Computed values

At the r2SCAN level, V4MoCr3 (Pmmm) shows an energy above hull (E_hull) of 56 meV atom⁻¹, an E_coh per atom of 4.34 eV per atom, a DOS(EF) of 0.96 per eV per atom, a bare Sommerfeld coefficient of 18.16 mJ/(mol K²) and a density of 7.20 g/cc.
At the r2SCAN+rVV10 level, Co2TaSe3 (P21/m) shows an energy above hull (E_hull) of 75 meV atom⁻¹, an E_coh per atom of 4.91 eV per atom, a DOS(EF) of 0.04 per eV per atom, a bare Sommerfeld coefficient of 0.60 mJ/(mol K²), a density of 7.54 g/cc and a formation energy with SOC of -0.501 eV per atom.
According to r2SCAN, TaNiIrAl (I-4m2) has an energy above hull (E_hull) of 55 meV atom⁻¹, an E_coh per atom of 6.48 eV per atom, a DOS(EF) of 0.08 per eV per atom, a bare Sommerfeld coefficient of 0.76 mJ/(mol K²), a density of 13.36 g/cc and a formation energy with SOC of -0.654 eV per atom.
According to r2SCAN+U, RaCuOsO5 (C2/c) has an energy above hull (E_hull) of 52 meV atom⁻¹, a DOS(EF) of 0.19 per eV per atom, a bare Sommerfeld coefficient of 3.60 mJ/(mol K²), a density of 8.19 g/cc and a formation energy with SOC of -1.613 eV per atom.
At the r2SCAN level, Sr2Mg6IrPt (Fm-3m) shows an energy above hull (E_hull) of 70 meV atom⁻¹, an E_coh per atom of 3.01 eV per atom, a DOS(EF) of 0.36 per eV per atom, a bare Sommerfeld coefficient of 8.6 mJ/(mol K²), a density of 4.49 g/cc and a formation energy with SOC of -0.334 eV per atom.
According to r2SCAN, YMn2CP (Cmcm) has an energy above hull (E_hull) of 67 meV atom⁻¹, an E_coh per atom of 5.04 eV per atom, a DOS(EF) of 0.20 per eV per atom, a bare Sommerfeld coefficient of 2.35 mJ/(mol K²) and a density of 5.73 g/cc.
At the r2SCAN level, CaGa3Al (I4mm) shows an energy above hull (E_hull) of 41 meV atom⁻¹, an E_coh per atom of 3.21 eV per atom, a DOS(EF) of 0.16 per eV per atom, a bare Sommerfeld coefficient of 1.90 mJ/(mol K²) and a density of 4.54 g/cc.
At the r2SCAN level, V4Ru5Ge (P4/mmm) shows an energy above hull (E_hull) of 59 meV atom⁻¹, an E_coh per atom of 5.71 eV per atom, a DOS(EF) of 0.87 per eV per atom, a bare Sommerfeld coefficient of 20.5 mJ/(mol K²) and a density of 9.65 g/cc.
According to r2SCAN, Y2TiPt3Ga4 (P-4m2) has an energy above hull (E_hull) of 95 meV atom⁻¹, an E_coh per atom of 5.08 eV per atom, a DOS(EF) of 0.62 per eV per atom, a bare Sommerfeld coefficient of 14.7 mJ/(mol K²), a density of 9.78 g/cc and a formation energy with SOC of -0.938 eV per atom.
At the r2SCAN level, Nb5W3 (P4/mmm) shows an energy above hull (E_hull) of 15 meV atom⁻¹, an E_coh per atom of 7.04 eV per atom, a DOS(EF) of 0.85 per eV per atom, a bare Sommerfeld coefficient of 16.00 mJ/(mol K²), a density of 12.33 g/cc and a formation energy with SOC of -0.019 eV per atom.
According to r2SCAN, LaNiIn3 (Pnma) has an energy above hull (E_hull) of 10 meV atom⁻¹, an E_coh per atom of 3.66 eV per atom, a DOS(EF) of 0.45 per eV per atom, a bare Sommerfeld coefficient of 5.30 mJ/(mol K²) and a density of 7.84 g/cc.
According to r2SCAN, ScAg3Zn2 (P63/mmc) has an energy above hull (E_hull) of 64 meV atom⁻¹, an E_coh per atom of 2.75 eV per atom, a DOS(EF) of 0.47 per eV per atom, a bare Sommerfeld coefficient of 6.66 mJ/(mol K²) and a density of 8.05 g/cc.
According to r2SCAN, Sr3LaCu2O8 (Amm2) has an energy above hull (E_hull) of 11 meV atom⁻¹, an E_coh per atom of 5.11 eV per atom, a DOS(EF) of 0.17 per eV per atom, a bare Sommerfeld coefficient of 5.6 mJ/(mol K²) and a density of 5.99 g/cc.
According to r2SCAN, Ta3PtN (Cmcm) has an energy above hull (E_hull) of 57 meV atom⁻¹, an E_coh per atom of 7.71 eV per atom, a DOS(EF) of 0.55 per eV per atom, a bare Sommerfeld coefficient of 6.45 mJ/(mol K²), a density of 16.98 g/cc and a formation energy with SOC of -0.848 eV per atom.
According to r2SCAN, CrMn2Rh (P4/mmm) has an energy above hull (E_hull) of 7 meV atom⁻¹, an E_coh per atom of 4.18 eV per atom, a DOS(EF) of 0.29 per eV per atom, a bare Sommerfeld coefficient of 2.76 mJ/(mol K²) and a density of 7.81 g/cc.
In the lab, Cu7As (algodonite, orthorhombic) shows a density of 8.6 g/cm³. According to r2SCAN, Cu7As (Fm-3m) has an energy above hull (E_hull) of 52 meV atom⁻¹, an E_coh per atom of 3.72 eV per atom, a DOS(EF) of 0.27 per eV per atom, a bare Sommerfeld coefficient of 5.20 mJ/(mol K²) and a density of 8.91 g/cc.
According to r2SCAN, ScPd2Al2 (C2/m) has an energy above hull (E_hull) of 91 meV atom⁻¹, an E_coh per atom of 4.70 eV per atom, a DOS(EF) of 0.35 per eV per atom, a bare Sommerfeld coefficient of 4.10 mJ/(mol K²) and a density of 6.16 g/cc.
According to r2SCAN, Pd7InBi2Te2 (I4/mmm) has an energy above hull (E_hull) of 64 meV atom⁻¹, an E_coh per atom of 3.69 eV per atom, a DOS(EF) of 0.35 per eV per atom, a bare Sommerfeld coefficient of 10.0 mJ/(mol K²), a density of 10 g/cc and a formation energy with SOC of -0.325 eV per atom.
According to r2SCAN+rVV10, Y6NiSb2 (P-62m) has an energy above hull (E_hull) of 9 meV atom⁻¹, an E_coh per atom of 4.81 eV per atom, a DOS(EF) of 0.57 per eV per atom, a bare Sommerfeld coefficient of 11.97 mJ/(mol K²), a density of 5.76 g/cc and a formation energy with SOC of -0.752 eV per atom.
According to r2SCAN, Ni2PtP (Cmcm) has an energy above hull (E_hull) of 0.0 meV atom⁻¹, an E_coh per atom of 5.05 eV per atom, a DOS(EF) of 0.38 per eV per atom, a bare Sommerfeld coefficient of 3.56 mJ/(mol K²), a density of 12 g/cc and a formation energy with SOC of -0.439 eV per atom.
According to r2SCAN+rVV10, Na2PuZr2Te6 (C2/m) has an energy above hull (E_hull) of 31 meV atom⁻¹, an E_coh per atom of 4.16 eV per atom, a DOS(EF) of 0.43 per eV per atom, a bare Sommerfeld coefficient of 11.1 mJ/(mol K²), a density of 5.94 g/cc and a formation energy with SOC of -1.150 eV per atom.
At the r2SCAN level, V3Cr2B6 (Cmmm) shows an energy above hull (E_hull) of 16 meV atom⁻¹, an E_coh per atom of 5.98 eV per atom, a DOS(EF) of 0.50 per eV per atom, a bare Sommerfeld coefficient of 13.1 mJ/(mol K²) and a density of 5.82 g/cc.
According to r2SCAN, LaIr2Al3 (Cmcm) has an energy above hull (E_hull) of 11 meV atom⁻¹, an E_coh per atom of 5.75 eV per atom, a DOS(EF) of 0.41 per eV per atom, a bare Sommerfeld coefficient of 5.76 mJ/(mol K²), a density of 9.06 g/cc and a formation energy with SOC of -0.918 eV per atom.
At the r2SCAN level, Hf5Co4 (C2/m) shows an energy above hull (E_hull) of 176 meV atom⁻¹, an E_coh per atom of 5.83 eV per atom, a DOS(EF) of 0.76 per eV per atom, a bare Sommerfeld coefficient of 16.20 mJ/(mol K²), a density of 12.6 g/cc and a formation energy with SOC of -0.201 eV per atom.
According to r2SCAN, Nb10Ge6N (P-31m) has an energy above hull (E_hull) of 0.0 meV atom⁻¹, an E_coh per atom of 6.08 eV per atom, a DOS(EF) of 0.59 per eV per atom, a bare Sommerfeld coefficient of 23.6 mJ/(mol K²) and a density of 8.49 g/cc.
According to r2SCAN, Sc3SnO (P4/mbm) has an energy above hull (E_hull) of 61 meV atom⁻¹, an E_coh per atom of 5.27 eV per atom, a DOS(EF) of 0.60 per eV per atom, a bare Sommerfeld coefficient of 7.10 mJ/(mol K²), a density of 5.07 g/cc and a formation energy with SOC of -1.630 eV per atom.
At the r2SCAN level, EuMgCdP2 (P3m1) shows an energy above hull (E_hull) of 0.0 meV atom⁻¹, an E_coh per atom of 3.31 eV per atom, a DOS(EF) of 0.05 per eV per atom, a bare Sommerfeld coefficient of 0.65 mJ/(mol K²) and a density of 5.13 g/cc.
According to r2SCAN, La2CoCuC (P4/mmm) has an energy above hull (E_hull) of 30 meV atom⁻¹, an E_coh per atom of 4.99 eV per atom, a DOS(EF) of 0.44 per eV per atom, a bare Sommerfeld coefficient of 5.20 mJ/(mol K²) and a density of 6.68 g/cc.
According to r2SCAN, Ru7IrO16 (Immm) has an energy above hull (E_hull) of 0.0 meV atom⁻¹, an E_coh per atom of 5.19 eV per atom, a DOS(EF) of 0.35 per eV per atom, a bare Sommerfeld coefficient of 19.7 mJ/(mol K²), a density of 7.62 g/cc and a formation energy with SOC of -1.172 eV per atom.
At the r2SCAN level, Mg2AuIn2 (I4/mmm) shows an energy above hull (E_hull) of 46 meV atom⁻¹, an E_coh per atom of 2.61 eV per atom, a DOS(EF) of 0.35 per eV per atom, a bare Sommerfeld coefficient of 4.10 mJ/(mol K²), a density of 7.32 g/cc and a formation energy with SOC of -0.293 eV per atom.
According to r2SCAN, Ba2Ag2Sn (C2/c) has an energy above hull (E_hull) of 25 meV atom⁻¹, an E_coh per atom of 3.10 eV per atom, a DOS(EF) of 0.10 per eV per atom, a bare Sommerfeld coefficient of 1.20 mJ/(mol K²), a density of 6.54 g/cc and a formation energy with SOC of -0.488 eV per atom.
According to r2SCAN, Mn5Co4Ru (P4/mmm) has an energy above hull (E_hull) of 57 meV atom⁻¹, an E_coh per atom of 4.26 eV per atom, a DOS(EF) of 0.69 per eV per atom, a bare Sommerfeld coefficient of 16.2 mJ/(mol K²) and a density of 8.54 g/cc.